DFT results

monoclinic potassium hexabromoplatinate(IV) (K$_{2}$PtBr$_{6}$) [No. 14] by PBE => volume of the conventional unit cell (Z = 2) 598.3 Å³
monoclinic RuPd$_{2}$NiGe$_{4}$ [No. 6] by PBE => volume of the conventional unit cell 125.5 Å³, number of formula units Z 1
KZnAs [P4/nmm] by r2SCAN0 => volume of the conventional unit cell 144.0 Å³, number of atoms in the cell 6, volume per atom 23.99 Å³
tetragonal ordered In$_{0.6}$Al$_{0.4}$P [No. 123] by PBEsol => volume of the conventional unit cell (10 atoms) 201.0 Å³
cubic antiperovskite Ca$_{3}$GeO by SevenNet-l3i5 (machine-learned potential) => volume of the conventional unit cell 106.5 Å³, number of formula units Z 1
trigonal Cd$_{3}$Mg$_{5}$S$_{8}$ [No. 156] by PBE => volume of the conventional unit cell 390.9 Å³, number of formula units Z 1
Hf3ZrO8 [I-42m] by PBE => volume of the conventional unit cell 271.3 Å³, number of formula units Z 2, volume per atom 11.31 Å³
orthorhombic CsLi$_{2}$Sb [No. 59] by rMS-RPBEl (remark: doubtful: the cell isn't fully relaxed) => volume of the conventional unit cell 272.0 Å³, number of atoms in the cell 8, volume per atom 34.00 Å³
YAuTe2 [Ima2] by r2SCAN+rVV10 => volume of the conventional unit cell (Z = 4) 438.7 Å³, volume per atom 27.42 Å³
KFeO2 [I-42d] by r2SCAN+rVV10 => volume of the conventional unit cell 244.6 Å³, number of atoms in the cell 16
orthorhombic CaMgRh [No. 74] by r2SCAN => volume of the conventional unit cell (Z = 4) 248.4 Å³, volume per atom 20.70 Å³
Ge3Si7 [Cm] by SevenNet-0 (machine-learned potential) => volume of the conventional unit cell 426.0 Å³, number of atoms in the cell 20
zinc-blende AlAs [F-43m] by CHGNet 0.3.0 (machine-learned potential) => volume of the conventional unit cell (8 atoms) 188.5 Å³, volume per atom 23.57 Å³
rhombohedral ZrMoS$_{4}$ [No. 160] by optB88-vdW => volume of the conventional unit cell (hexagonal axes) 365.6 Å³, number of atoms in the cell 18
orthorhombic FeReO$_{3}$F$_{2}$ [No. 63] by PBE+U => volume of the conventional unit cell (28 atoms) 377.4 Å³, volume per atom 13.48 Å³
monoclinic InGaAsSb [No. 6] by PBEsol => volume of the conventional unit cell 341.0 Å³, number of formula units Z 3
monoclinic NbTa$_{3}$C$_{2}$ [No. 12] by r2SCAN => volume of the conventional unit cell 333.7 Å³, number of formula units Z 4
Al4P3Sb [Amm2] by PBEsol => volume of the conventional unit cell (16 atoms) 358.3 Å³, volume per atom 22.39 Å³
trigonal Ge$_{3}$P$_{4}$ [No. 159] by MACE-MPA-0 (machine-learned potential) => volume of the conventional unit cell (28 atoms) 620.8 Å³
Cd4HgS4Se [Imm2] by r2SCAN => volume of the conventional unit cell 523.5 Å³, number of formula units Z 2, volume per atom 26.18 Å³
orthorhombic HoTcAl [No. 74] by r2SCAN => volume of the conventional unit cell (12 atoms) 221.9 Å³
cubic BST50 (BaSrTi$_{2}$O$_{6}$) [No. 225] by PET-OMAD-S (machine-learned potential) (remark: doubtful: the cells may differ in a second way, such as a distortion that only some of them made, so their differences needn't come from the stated change) => volume of the conventional unit cell 487.2 Å³, number of atoms in the cell 40
β-arsenic telluride by HSE06+D3 => volume of the conventional unit cell (hexagonal axes, Z = 3) 426.4 Å³
monoclinic Pd$_{3}$PtGe$_{2}$ [No. 15] by SevenNet-0 (machine-learned potential) => volume of the conventional unit cell 383.7 Å³, number of formula units Z 4
cubic AgCu$_{2}$Sb [No. 216] by r2SCAN => volume of the conventional unit cell 265.6 Å³, number of formula units Z 4
hexagonal K$_{2}$NaAs [No. 194] by r2SCAN => volume of the conventional unit cell 258.1 Å³, number of atoms in the cell 8
hcp terbium by rVV10 => volume of the conventional unit cell 64.66 Å³, number of atoms in the cell 2
ReGaGe [I4mm] by r2SCAN => volume of the conventional unit cell 86.52 Å³, number of formula units Z 2
monoclinic Ga$_{3}$AlAs$_{4}$ [No. 8] by PBEsol => volume of the conventional unit cell 369.9 Å³, number of formula units Z 2
L11 PtPd [R-3m] by PBEsol => volume of the conventional unit cell (hexagonal axes) 88.34 Å³, number of atoms in the cell 6
trigonal SrAgFeF$_{6}$ [No. 163] by PBE+U => volume of the conventional unit cell 294.5 Å³, number of formula units Z 2, volume per atom 16.36 Å³
monoclinic Ni$_{5}$Pd$_{3}$Ag$_{2}$Cu$_{2}$In$_{4}$ [No. 8] by PBEsol => volume of the conventional unit cell 458.5 Å³, number of formula units Z 2, volume per atom 14.33 Å³